Simulation summary

Q: What does r2SCAN give for rhombohedral silicon hexaboride in R$\bar{3}$m?
A: The CIELAB lightness L* is 59, the a* coordinate in CIELAB color space is 0.00, the CIELAB yellow-blue coordinate b* is 17 and the C*$_{ab}$ is 17.

Task: estimate the r2SCAN result for orthorhombic Cu$_8$As$_2$P in Immm.
Answer: CIELAB lightness L* 78, a* coordinate in CIELAB color space 0.00, CIELAB yellow-blue coordinate b* 9 and C*$_{ab}$ 9

Task: estimate the r2SCAN result for monoclinic Ca-Ag-Ga compound CaAg$_2$Ga$_3$ in C2/m.
Answer: CIELAB lightness L* 84, a* coordinate in CIELAB color space 2, CIELAB yellow-blue coordinate b* -2 and C*$_{ab}$ 3

Q: What does r2SCAN give for orthorhombic Y$_3$ThP$_4$ (yttrium thorium phosphide) in Cmmm?
A: The CIELAB lightness L* is 64, the a* coordinate in CIELAB color space is 0.00, the CIELAB yellow-blue coordinate b* is -2 and the C*$_{ab}$ is 2.

Task: estimate the r2SCAN result for monoclinic Ga-Al compound Ga$_8$Al$_3$ in C2/m.
Answer: CIELAB lightness L* 98, a* coordinate in CIELAB color space 0.00, CIELAB yellow-blue coordinate b* 0.00 and C*$_{ab}$ 0.00

Task: estimate the r2SCAN result for orthorhombic Mg-Ga-Al compound MgGa$_3$Al$_2$ in Cmmm.
Answer: CIELAB lightness L* 95, a* coordinate in CIELAB color space 1, CIELAB yellow-blue coordinate b* -2 and C*$_{ab}$ 2

Task: estimate the r2SCAN result for SrNi2Ir in R-3m.
Answer: CIELAB lightness L* 80, a* coordinate in CIELAB color space -1, CIELAB yellow-blue coordinate b* 2 and C*$_{ab}$ 3

Task: estimate the r2SCAN+rVV10 result for tetragonal Y$_5$SiBi$_4$ in I4/m.
Answer: CIELAB lightness L* 65, a* coordinate in CIELAB color space 2, CIELAB yellow-blue coordinate b* -3 and C*$_{ab}$ 4

Task: estimate the r2SCAN result for orthorhombic ScPtGaSi (scandium platinum gallium silicide) in Amm2.
Answer: CIELAB lightness L* 78, a* coordinate in CIELAB color space 1, CIELAB yellow-blue coordinate b* 2 and C*$_{ab}$ 2

Q: What does r2SCAN give for tetragonal V-Cu-Zn compound VCu$_2$Zn$_3$ in P4/mmm?
A: The CIELAB lightness L* is 83, the a* coordinate in CIELAB color space is -1, the CIELAB yellow-blue coordinate b* is 3 and the C*$_{ab}$ is 3.

Q: What does r2SCAN give for BaCoRuAs2 in I-4m2?
A: The CIELAB lightness L* is 71, the a* coordinate in CIELAB color space is 2, the CIELAB yellow-blue coordinate b* is 6 and the C*$_{ab}$ is 7.

Task: estimate the r2SCAN result for tetragonal Hf-Pd-Au compound HfPd$_2$Au in P4/mmm.
Answer: CIELAB lightness L* 73, a* coordinate in CIELAB color space 3, CIELAB yellow-blue coordinate b* -2 and C*$_{ab}$ 3

Q: What does r2SCAN give for orthorhombic Rh-Zn compound RhZn$_5$ in Cmmm?
A: The CIELAB lightness L* is 77, the a* coordinate in CIELAB color space is 2, the CIELAB yellow-blue coordinate b* is 0.00 and the C*$_{ab}$ is 2.

Task: estimate the r2SCAN result for tetragonal Ti-Fe-Au compound Ti$_8$FeAu$_3$ in P4/mmm.
Answer: CIELAB lightness L* 82, a* coordinate in CIELAB color space -1, CIELAB yellow-blue coordinate b* 3 and C*$_{ab}$ 3

Q: What does r2SCAN give for monoclinic La-Ni-Ag-Zn compound La$_2$NiAgZn in P2$_1$/m?
A: The CIELAB lightness L* is 81, the a* coordinate in CIELAB color space is -1, the CIELAB yellow-blue coordinate b* is 5 and the C*$_{ab}$ is 5.

Q: What does r2SCAN give for Ta2Ni2Rh in P4/mbm?
A: The CIELAB lightness L* is 75, the a* coordinate in CIELAB color space is 3, the CIELAB yellow-blue coordinate b* is -4 and the C*$_{ab}$ is 5.